Calculated properties

| Crystal | Symmetry | Case | Method | Result |
|---|---|---|---|---|
| UCdO4 | R-3m | under biaxial strain of +3% in the (0001) plane | mBEEF | harmonic mean of the directional hole effective masses 1.902 m_e; strain energy 11.79 meV/atom; mean biaxial stress (tension positive) 4.750 GPa |
| Y2RhAu | P4/mmm | - | r²SCAN | DOS at EF with SOC 0.53 per eV per atom |
| Sr2CuRuO6 | I4/m | - | r2SCAN+U | ρλ along the worst axis 39.0 ×10⁻¹⁶ Ω m²; charge-current spin polarization Pj 100 % |
| RbK2TiBr6 | P1 | - | r2SCAN+U+rVV10 | saturation magnetization 0.033 T |
| LiIrS2 | P3m1 | - | PET-OMat-S (machine-learned potential) | min. optical phonon freq. at Γ (imag. as negative) 132.8 cm⁻¹ |
| NaSmSiO4 | Pnma | - | r²SCAN | splitting of the top two valence bands 0.00 eV |
| Ba2Co2Ge2N | P-1 | - | r²SCAN | N(EF) 0.37 per eV per atom |
| Sr6YMn(BO3)6 | P-1 | - | HSE06 | largest magnitude of the magnetisation integrated over one Mn-centred atomic sphere 3.38 μB |
| Sr3Cu2Zn2Sb4 | P-3m1 | - | HSEsol | theoretical electronic band gap 0.00 eV |
| β-Co2As2O7 | - | under 5 GPa pressure | SevenNet-0 (machine-learned potential) | min. optical phonon freq. at Γ (imag. as negative) -98.13 cm⁻¹ |
| Ti4Ru3Pd | Pmmm | - | r²SCAN | average Bader volume of Ti 9.4 Å^3; average Bader volume of Ru 20.1 Å^3; average Bader volume of Pd 19.6 Å^3 |
| Zr5Ga2Sb2 | Cmce | - | r²SCAN | shear elastic modulus 39.7 GPa; Young modulus 106 GPa; Poisson's coefficient ν 0.34; ρ 7.15 g/cc; bulk modulus B 110 GPa; universal anisotropic index 4.9 |